Simulation summary

r2SCAN meta-GGA run on Y5Au [C2/m] finished: volume scaling exponent of the magnetic moment = 2.47, hydrostatic bulk modulus = 44.9 GPa
r²SCAN+U run on CoRhTeO6 [No. 163] finished: volume scaling exponent of the magnetic moment = 0.00, hydrostatic bulk modulus = 137 GPa
r2SCAN meta-GGA run on triiron tetraselenide (Fe3Se4) [No. 12] finished: volume scaling exponent of the magnetic moment = 0.13
r2SCAN meta-GGA run on cobalt ruthenium sulfide (Co3RuS8) [No. 148] finished: volume scaling exponent of the magnetic moment = 1.14, hydrostatic bulk modulus = 127 GPa
r2SCAN meta-GGA run on CrNi2Pt intermetallic [No. 123] finished: volume scaling exponent of the magnetic moment = 1.71, hydrostatic bulk modulus = 200 GPa
r2SCAN meta-GGA run on Zr6MnSn2 intermetallic [No. 189] finished: volume scaling exponent of the magnetic moment = 1.66, hydrostatic bulk modulus = 98.5 GPa
r2SCAN meta-GGA run on Ti3Co2Rh intermetallic [No. 123] finished: volume scaling exponent of the magnetic moment = 1.76, hydrostatic bulk modulus = 177 GPa
r2SCAN meta-GGA run on BiRhGeO6 [No. 163] finished: volume scaling exponent of the magnetic moment = 2.67, hydrostatic bulk modulus = 122 GPa
r²SCAN+U run on Cu2MnV3(PO4)6 [No. 1] finished: volume scaling exponent of the magnetic moment = -0.21, hydrostatic bulk modulus = 130 GPa
r2SCAN meta-GGA run on barium indium oxide (Ba2InO4) [No. 139] finished: volume scaling exponent of the magnetic moment = 0.20, hydrostatic bulk modulus = 98.6 GPa
r2SCAN meta-GGA run on thorium cobalt silicide (ThCo2Si2) [No. 139] finished: volume scaling exponent of the magnetic moment = 1.73, hydrostatic bulk modulus = 156 GPa
r2SCAN meta-GGA run on Sc2MoCr [P4mm] finished: volume scaling exponent of the magnetic moment = 5.30, hydrostatic bulk modulus = 76.2 GPa
r2SCAN meta-GGA run on ZrMnZn11 intermetallic [No. 12] finished: volume scaling exponent of the magnetic moment = 0.57, hydrostatic bulk modulus = 103 GPa
r2SCAN meta-GGA run on FeRhAl2 intermetallic [No. 123] finished: volume scaling exponent of the magnetic moment = 1.60, hydrostatic bulk modulus = 162 GPa
r2SCAN meta-GGA run on yttrium gallium silicide (Y4GaSi3) [No. 25] finished: volume scaling exponent of the magnetic moment = -1.09, hydrostatic bulk modulus = 87.4 GPa
r2SCAN meta-GGA run on V4MnRu5 [P4/mmm] finished: volume scaling exponent of the magnetic moment = 1.91, hydrostatic bulk modulus = 231 GPa